Within r²SCAN, Ga6N5As (P31m) is found to have a volume of the unit cell (12 atoms) of 154.3 Å³.
Within PET-OMat-S (machine-learned potential), AsBa3Br3 (Pm-3m) is found to have a unit-cell volume of 296.0 Å³ and a number of atoms in the cell of 7.
Within MS0, Au2PdZn2 (R-3m) is found to have a unit cell volume (hexagonal axes) of 225.1 Å³ and a number of atoms in the cell of 15.
Within r²SCAN, Ga7Ir5Y6 (P63/mcm) is found to have a volume of the unit cell (36 atoms) of 652.7 Å³.
BNaSi (P63/mmc) was studied in r²SCAN+rVV10, where its volume of the unit cell equals 94.86 Å³ and its number of atoms in the cell equals 6.
Within PBE, B6Co21In2 (Fm-3m) is found to have a cell volume (Z = 4) of 1183 Å³.
Within PBEsol+D3, Al2GaP2Sb (I-4m2) is found to have a volume of the conventional unit cell (Z = 2) of 273.8 Å³.
Zr8C5N3 (R-3m) was studied in r²SCAN, where its unit cell volume (hexagonal axes, 48 atoms) equals 609.6 Å³.